Simulation summary

Task: estimate the PBEsol result for Ti3Ni3GeSi2 (Imm2).
Answer: volume of the unit cell 255.3 Å³, number of atoms in the cell 18 and volume per atom 14.18 Å³

Q: What does r²SCAN give for Li$_8$SeS$_3$O$_{16}$ (P1, #1)?
A: The volume of the unit cell is 334.5 Å³, the number of formula units Z is 1 and the volume per atom is 11.95 Å³.

Task: estimate the rigid-ion Morse (force field) result for Sr3Ti2SnO9 (P4/mmm).
Answer: volume of the unit cell (15 atoms) 188.2 Å³ and volume per atom 12.55 Å³

Q: What does r2SCAN+U give for VWO5 (Pmn21)?
A: The volume of the unit cell (14 atoms) is 181.0 Å³ and the volume per atom is 12.93 Å³.

Q: What does r2SCAN+U+rVV10 give for Ni$_3$Se$_4$O$_{15}$ (Cmcm, #63)?
A: The volume of the unit cell is 1097 Å³ and the number of atoms in the cell is 88.

Q: What does r2SCAN+rVV10 give for BiIn$_4$As$_3$ (P-43m, #215)?
A: The volume of the unit cell (8 atoms) is 243.0 Å³.

Task: estimate the r2SCAN+U result for V$_5$Mg$_8$O$_{16}$ (Cm, #8).
Answer: volume of the unit cell 588.1 Å³, number of formula units Z 2 and volume per atom 10.14 Å³

Task: estimate the r2SCAN+rVV10 result for Bi$_3$Pd$_5$Sc$_2$ (Pm, #6).
Answer: volume of the unit cell (80 atoms) 1662 Å³

Task: estimate the MACE-MPA-0 (machine-learned potential) result for CsCl-type FeCo.
Answer: volume of the unit cell (Z = 1) 23.32 Å³

Task: estimate the PET-MAD-S 1.6 (machine-learned potential) result for Ag$_4$Pt$_4$Sc$_3$Y (Cm, #8).
Answer: volume of the unit cell (24 atoms) 444.1 Å³

Q: What does r2SCAN+SOC give for YSi$_3$ (Cmcm, #63)?
A: The volume of the unit cell is 304.7 Å³ and the number of atoms in the cell is 16.

Q: What does PET-OMAD-S+D3(BJ) (machine-learned potential) give for ZrHfCl$_8$ (P2, #3)?
A: The volume of the unit cell is 255.0 Å³ and the number of formula units Z is 1.

Task: estimate the PET-OMAD-S (machine-learned potential) result for Sn5Se5S (Cm).
Answer: volume of the unit cell (Z = 2) 575.7 Å³ and volume per atom 26.17 Å³

Task: estimate the r2SCAN+rVV10 result for MnHgSe$_2$ (R-3m, #166).
Answer: volume of the unit cell (hexagonal axes) 276.5 Å³ and number of atoms in the cell 12

Task: estimate the r²SCAN result for Cu$_8$Ti$_6$O$_3$ (P-3, #147).
Answer: volume of the unit cell 202.3 Å³, number of atoms in the cell 17 and volume per atom 11.90 Å³

Task: estimate the MACE-MPA-0 (machine-learned potential) result for GeSnO4 (Cmmm).
Answer: volume of the unit cell 133.5 Å³, number of atoms in the cell 12 and volume per atom 11.13 Å³

Q: What does r2SCAN+rVV10 give for Hf$_3$Ge$_3$N$_4$O$_6$ (Amm2, #38)?
A: The volume of the unit cell (32 atoms) is 397.1 Å³.

Task: estimate the PET-MAD-S 1.6 (machine-learned potential) result for TlF$_3$ (Pnma, #62).
Answer: volume of the unit cell (16 atoms) 199.6 Å³ and volume per atom 12.47 Å³

Q: What does r²SCAN give for Bi$_3$Sr$_5$O$_{12}$ (P-1, #2)?
A: The volume of the unit cell is 309.0 Å³, the number of formula units Z is 1 and the volume per atom is 15.45 Å³.

Q: What does r²SCAN give for MoFeCsO$_5$ (P3$_1$21, #152)?
A: The volume of the unit cell (24 atoms) is 508.8 Å³ and the volume per atom is 21.20 Å³.

Q: What does rigid-ion Morse (force field) give for post-perovskite MgGeO3 (Cmcm)?
A: The volume of the unit cell (Z = 4) is 187.9 Å³ and the volume per atom is 9.395 Å³.

Q: What does PBE give for Ti$_3$ZrHfN$_5$ (Imm2, #44)?
A: The volume of the unit cell is 212.0 Å³ and the number of formula units Z is 2.

Q: What does PBEsol give for Nb$_2$ZrBa$_3$O$_9$ (P4/mmm, #123)?
A: The volume of the unit cell (15 atoms) is 208.1 Å³ and the volume per atom is 13.87 Å³.

Q: What does r²SCAN give for Cs4Pb5 (I4)?
A: The volume of the unit cell (Z = 2) is 938.3 Å³ and the volume per atom is 52.13 Å³.